Computed values

vdW-DF3-opt2 run on rhombohedral Cd1 Cl6 Na1 Rb1 Sn1 (R3) finished: hole eff. mass (directional harmonic avg.) = 1.202 mₑ
r2SCAN with HSE06 band edges run on rhombohedral Cd1 F6 Pd1 (R-3), O_F defect finished: ZPL (h⁺ capture at q = -1) = 3.32 eV, relaxation energy E_rel (hole capture, initial charge -1) = 0.87 eV, average phonon energy ⟨ħω⟩ for hole trapping at a defect of charge -1 = 29 meV, HR factor S, lower limit (h⁺ capture, charge state -1) = 30.2, classical barrier ΔEb for non-radiative hole capture in the -1 charge state = 1.72 eV, luminescence band maximum for radiative capture of a hole by the defect with charge -1 = 2.45 eV